With r²SCAN, we obtain for Ni3S (space group C2, No. 5) a magnetic moment of 0.08 μB per atom.